With r2SCAN, we obtain for a dilute Rh impurity in scandium sulfide Sc₅S₆ [C2/m, No. 12] (remark: it replaces S; with a chemical potential of -3.11 eV for the replaced atom) an enthalpy of dissolution of the solute from its elemental form of 0.52 eV.
Calculations on a dilute Sr impurity in C49-TiSi₂ with r2SCAN (remark: it replaces Ti; with a chemical potential of -1.64 eV for the replaced atom) yield an enthalpy of dissolution of the solute from its elemental form of 2.75 eV.
With r2SCAN, we obtain for a dilute Si impurity in WC-type MoN [P6̄m2, No. 187] (remark: it replaces N; with a chemical potential of -1.09 eV for the replaced atom) an enthalpy of dissolution of the solute from its elemental form of 1.14 eV.
With r2SCAN, we obtain for a dilute Si impurity in ordered Hf₀.₁₂₅Ti₀.₈₇₅N [Fm3̄m, No. 225] (remark: it replaces Hf; with a chemical potential of -2.08 eV for the replaced atom) an enthalpy of dissolution of the solute from its elemental form of 1.60 eV.